monoclinic WBa2O3F4 (Cc) by r2SCAN → mass density 6.15 g cm⁻³, ΔE vs. competing phases -21 meV/atom, cohesive energy E_c 5.86 eV/atom
triclinic TcCoO4Cl (P-1) by r2SCAN+U+rVV10 → ΔE_hull 19 meV/atom, mass density 3.97 g cm⁻³
IrGe (Pnma) by PBEsol with spin–orbit coupling → bulk resistivity at room temperature 44.0 μΩ·cm
cubic Sr2NiWO6 (Fm-3m) by r2SCAN+U → mass density 6.92 g cm⁻³; vs measured: Sr2NiWO6 (tetragonal double perovskite, I4/m): density = 6.97 g/cm³ (powder, nanostructure, 292 K, X-ray density, nanocrystalline, 49 nm crystallites, XRD Rietveld refinement)
orthorhombic MgSi (Cmcm) by r2SCAN → electronic DOS at the Fermi energy 0.28 per eV per atom
hexagonal Ti3InN2 (P6_3/mmc) by r2SCAN → heat of formation -1.45 eV/atom
cubic Ti8CN7 (Fm-3m) by r2SCAN → rms atomic displacement of titanium per Cartesian direction at 0 K 0.038 angstrom, rms atomic displacement of carbon per Cartesian direction at 0 K 0.048 angstrom, rms atomic displacement of nitrogen per Cartesian direction at 0 K 0.049 angstrom
Al3RhC3 (R-3m), randomly substituted solid solution by r2SCAN (remark: The cell didn't keep the structure that is given, since its atoms moved up to 1.4 Å from their sites, so its values are those of a distorted form) → average volume per atom 11.7 Å³ per atom
monoclinic Bi3Te2Se2 (C2/m) by r2SCAN+rVV10 → single-crystal elastic constant C46 -1.4 GPa
Ca6MgZn (I4/mmm) by r2SCAN → electron occupation of the 3d subshell per zinc atom 10, centroid of the occupied Zn 3d PDOS (E_F = 0) -7.00 eV
La5CoSn (P4/mmm) by r2SCAN → a 4.997 angstrom, unit-cell edge length c 8.285 angstrom, mass density 7.000 g cm⁻³, average nearest-neighbour interatomic distance 3.134 angstrom, average distance between Sn and its 12 nearest neighbours 3.549 angstrom
monoclinic Ca3Si2P4 (P2_1/c) by r2SCAN (remark: without LO-TO splitting) → highest phonon wavenumber at q = 0 (without LO–TO splitting) 517 1/cm
double perovskite NbLa2LiO6 by r2SCAN → electron occupation of the 5d subshell per lanthanum atom 1.1, La 5d-band center vs. VBM (occupied states) -2.23 eV, electron occupation of the 4f subshell per lanthanum atom 0.2, La 4f-band center vs. VBM (occupied states) -1.26 eV, electron occupation of the 4d subshell per niobium atom 2.5, Nb 4d-band center vs. VBM (occupied states) -3.18 eV
triclinic MoAgPO4F2 (P-1) by r2SCAN+U → heat of formation -2.12 eV/atom
monoclinic Ni7Fe5 (C2/m) by PBEsol+DMFT at 600 K with a fixed double counting → share of the density of states projected onto magnetic ions at the poorer gap edge in dynamical mean-field theory (0 if there is no gap or a wide band sets it) 0.00 %
cubic InIrRhTi (F-43m) by r2SCAN → Ti 3d PDOS at E_F (states/eV/Ti atom) 0.61, Rh 4d PDOS at E_F (states/eV/Rh atom) 0.64, Ir 5d PDOS at E_F (states/eV/Ir atom) 0.49, In 5s PDOS at E_F (states/eV/In atom) 0.021, In 5p PDOS at E_F (states/eV/In atom) 0.19
melilite-type barium magnesium disilicate, p-type conduction by HSE06 with spin–orbit coupling (remark: The holes are so heavy that they may hop rather than move in bands, which the calculation assumes) → S (900 K, doping 1e+18 cm⁻³) 858 uV/K, S (900 K, doping 1e+19 cm⁻³) 659 uV/K, S (900 K, doping 1e+20 cm⁻³) 461 uV/K, S (900 K, doping 1e+21 cm⁻³) 262 uV/K
BaGdNiFeO5 (P4mm) by r2SCAN+U → electron occupation of the 3d subshell per nickel atom 8.2, Ni 3d-band center vs. VBM (occupied states) -3.33 eV, electron occupation of the 3d subshell per iron atom 5.7, Fe 3d-band center vs. VBM (occupied states) -6.32 eV, electron occupation of the 2p subshell per oxygen atom 5.1, O 2p-band center vs. VBM (occupied states) -3.18 eV
tetragonal Ag8Cu8Hg8Ge7VS32 (I-4) by r2SCAN → heat of formation -0.36 eV/atom
RhNi4Cu15 (P4/mmm), Fe substituting for Ni (site 2 of 2), 12.5% Fe by r2SCAN → a 3.579 angstrom, unit-cell edge length c 17.81 angstrom, mean dopant-site bond length (CN = 12) 2.531 angstrom, relative variation of the volume per atom 0.641 %
monoclinic PdIrSr4 (C2/c), (001) slab, film thickness 6.4 Å by r2SCAN → average nearest-neighbour interatomic distance 2.832 angstrom, geometric slab thickness excluding atomic radii 6.258 angstrom, shortest interatomic contact 2.497 angstrom
TeO2 (P-1), holes by r2SCAN with spin–orbit coupling → peak τ-scaled power factor σS²/τ at 300 K 14 ×10¹⁰ W/(m K² s), peak τ-scaled power factor σS²/τ at 600 K 19 ×10¹⁰ W/(m K² s), peak τ-scaled power factor σS²/τ at 900 K 19 ×10¹⁰ W/(m K² s)
rhombohedral Ga2Ir7Sr3 (R-3m) by r2SCAN → density of states at the Fermi level with spin-orbit coupling 0.50 per eV per atom
LaAlO3 (01-12) (R-3c)/SrZnF4 (001) (I4_1/a) by r2SCAN+rVV10 → shortest distance across the interface 1.82 angstrom